LaMg₃ in P6₃/mmc | r2SCAN meta-GGA | resistivity × MFP, worst axis 26.7 ×10⁻¹⁶ Ω m²
Ca₈AuSn₂ in C2/m | r2SCAN meta-GGA | resistivity × MFP, worst axis 66.6 ×10⁻¹⁶ Ω m² | current spin polarization 35 %
Ti6TaFe5 in Immm | r2SCAN meta-GGA | resistivity × MFP, worst axis 14.8 ×10⁻¹⁶ Ω m² | current spin polarization -22 %
Sc₆Ni₂Cu in Immm | r2SCAN meta-GGA | resistivity × MFP, worst axis 36.0 ×10⁻¹⁶ Ω m²
Y₃TiBi₅ in P6₃/mcm | r²SCAN+rVV10 | resistivity × MFP, worst axis 56.7 ×10⁻¹⁶ Ω m²
V12AuSi3 in Pmmm | r2SCAN meta-GGA | resistivity × MFP, worst axis 21.8 ×10⁻¹⁶ Ω m²
Ag₃IrBr₈ in R3̄m | r²SCAN+rVV10 | resistivity × MFP, worst axis 37.2 ×10⁻¹⁶ Ω m²
Ta₆Mo₅Ni in Immm | r2SCAN meta-GGA | resistivity × MFP, worst axis 15.0 ×10⁻¹⁶ Ω m²
ordered Nb₃In₀.₅Ga₀.₅ in R3̄ | r2SCAN meta-GGA | resistivity × MFP, worst axis 10.9 ×10⁻¹⁶ Ω m²
CaIrIn₂Al₂ in Pmma | r2SCAN meta-GGA | resistivity × MFP, worst axis 44.7 ×10⁻¹⁶ Ω m²
SrMg₂In₂ in I4/mmm | r2SCAN meta-GGA | resistivity × MFP, worst axis 16.1 ×10⁻¹⁶ Ω m²
Sc₃Au₂Zn₉ in Immm | r2SCAN meta-GGA | resistivity × MFP, worst axis 17.4 ×10⁻¹⁶ Ω m²
Y₃NiGa₁₀ in Pmmm | r2SCAN meta-GGA | resistivity × MFP, worst axis 59.7 ×10⁻¹⁶ Ω m²
CePdSn in Pnma | r2SCAN meta-GGA | resistivity × MFP, worst axis 31.7 ×10⁻¹⁶ Ω m²
RbBa₂TeO₆ in P2₁/c | r2SCAN meta-GGA | resistivity × MFP, worst axis 294 ×10⁻¹⁶ Ω m² | current spin polarization -100 %
Zr₂Ti₂In₃ in Cmmm | r2SCAN meta-GGA | resistivity × MFP, worst axis 50.4 ×10⁻¹⁶ Ω m²
Pr₂Ir₃Ge₅ in Ibam | r2SCAN meta-GGA | resistivity × MFP, worst axis 34.2 ×10⁻¹⁶ Ω m²
Ba₂Au₂In₃ in C2/m | r2SCAN meta-GGA | resistivity × MFP, worst axis 29.2 ×10⁻¹⁶ Ω m²
Y2MgNi4Ga3 in P-4m2 | r2SCAN meta-GGA | resistivity × MFP, worst axis 19.4 ×10⁻¹⁶ Ω m²
La₂Ir₄ZnAs₃ in P4̄m2 | r2SCAN meta-GGA | resistivity × MFP, worst axis 45.5 ×10⁻¹⁶ Ω m²
Ti3WMo2B4 in Amm2 | r2SCAN meta-GGA | resistivity × MFP, worst axis 23.7 ×10⁻¹⁶ Ω m²
CuIn₃ in Pnma | r2SCAN meta-GGA | resistivity × MFP, worst axis 17.3 ×10⁻¹⁶ Ω m²
Ni₈Pt₂Sb in C2/m | r2SCAN meta-GGA | resistivity × MFP, worst axis 12.7 ×10⁻¹⁶ Ω m² | current spin polarization 63 %
In₅Sn in R32 | r2SCAN meta-GGA | resistivity × MFP, worst axis 9.34 ×10⁻¹⁶ Ω m²